Heusler MnCo₂Si was studied in DFT (PBEsol), where its net magnetic moment equals 5.0 μB per formula unit.
strontium rhodium arsenide (SrRh₆As₄) (space group I4/mmm, #139) was studied in DFT (r2SCAN), where its total spin moment per formula unit equals 0.00 μB.
Within r2SCAN+rVV10, NdSiSe3 (space group P21/c) (remark: 4f moments left out) is found to have a magnetic moment of 0.00 μB per formula unit.
intermetallic Cr₆RuIr₅ (space group Immm, #71) was studied in DFT (r2SCAN), where its net moment per formula unit equals 0.00 μB.